Calculated properties

We ran DFT (PBEsol) on AgSn (No. 191) and found that its cell volume is 138.7 Å³, its number of formula units Z is 3 and its volume per atom is 23.11 Å³.